Calculated properties

According to r²SCAN, BaCu2SnSeS3 (P1) (remark: signs depend on the cell's orientation) has a nonlinear optical coefficient d13 of 8.38 pm/V, a nonlinear optical coefficient d16 of -6.61 pm/V, a nonlinear optical coefficient d32 of 2.58 pm/V and a nonlinear optical coefficient d33 of 0.01 pm/V. At the r²SCAN level, In2S3 (Cm, monoclinic) (remark: signs depend on the cell's orientation) shows a nonlinear optical coefficient d13 of -17.0 pm/V, a nonlinear optical coefficient d33 of -10.8 pm/V, a nonlinear optical coefficient d32 of -7.38 pm/V, a nonlinear optical coefficient d11 of 5.02 pm/V, a nonlinear optical coefficient d31 of 3.80 pm/V and a nonlinear optical coefficient d12 of -0.19 pm/V. According to r²SCAN, F15PrZr3 (R3m, rhombohedral) (remark: signs depend on the cell's orientation) has a nonlinear optical coefficient d33 of -0.38 pm/V, a nonlinear optical coefficient d22 of -0.22 pm/V and a nonlinear optical coefficient d31 of 0.14 pm/V. At the r²SCAN level, CaN4P2 (Cc, monoclinic) (remark: signs depend on the cell's orientation) shows a nonlinear optical coefficient d31 of -4.66 pm/V, a nonlinear optical coefficient d12 of -2.97 pm/V, a nonlinear optical coefficient d33 of 2.59 pm/V, a nonlinear optical coefficient d32 of 1.50 pm/V, a nonlinear optical coefficient d11 of 0.57 pm/V and a nonlinear optical coefficient d13 of -0.28 pm/V. According to r²SCAN, AsAuBaSr (F-43m, cubic) (remark: signs depend on the cell's orientation) has a nonlinear optical coefficient d14 of -41.3 pm/V. At the r²SCAN level, In2Se3TeZn (P1, triclinic) (remark: signs depend on the cell's orientation) shows a nonlinear optical coefficient d14 of -52.5 pm/V, a nonlinear optical coefficient d31 of -8.08 pm/V, a nonlinear optical coefficient d32 of -7.79 pm/V, a nonlinear optical coefficient d16 of 6.50 pm/V, a nonlinear optical coefficient d13 of 5.60 pm/V and a nonlinear optical coefficient d22 of -4.67 pm/V. At the r²SCAN level, Li6O7Si2 (P-42_1m, tetragonal) (remark: signs depend on the cell's orientation) shows a nonlinear optical coefficient d14 of -0.10 pm/V. At the r²SCAN level, N2O3Zr3 (Cmc2_1, orthorhombic) (remark: signs depend on the cell's orientation) shows a nonlinear optical coefficient d31 of -6.40 pm/V, a nonlinear optical coefficient d33 of 5.79 pm/V and a nonlinear optical coefficient d32 of 1.53 pm/V. According to r²SCAN, Ca2Sb2Zn (Cmc2_1, orthorhombic) (remark: signs depend on the cell's orientation) has a nonlinear optical coefficient d33 of -123 pm/V, a nonlinear optical coefficient d31 of -34.6 pm/V and a nonlinear optical coefficient d32 of -3.45 pm/V. At the r²SCAN level, KBa2P5O15 (Pc) (remark: signs depend on the cell's orientation) shows a nonlinear optical coefficient d33 of -0.70 pm/V, a nonlinear optical coefficient d11 of 0.40 pm/V, a nonlinear optical coefficient d31 of 0.29 pm/V, a nonlinear optical coefficient d12 of -0.23 pm/V, a nonlinear optical coefficient d32 of 0.22 pm/V and a nonlinear optical coefficient d13 of -0.10 pm/V. At the r²SCAN level, CuLa3S7Si (P6_3, hexagonal) (remark: signs depend on the cell's orientation) shows a nonlinear optical coefficient d31 of -1.86 pm/V and a nonlinear optical coefficient d33 of 0.26 pm/V. At the r²SCAN level, Ca2GaO5Rh (Cmc2_1, orthorhombic) (remark: signs depend on the cell's orientation) shows a nonlinear optical coefficient d33 of 2.42 pm/V, a nonlinear optical coefficient d32 of 2.39 pm/V and a nonlinear optical coefficient d31 of -2.28 pm/V.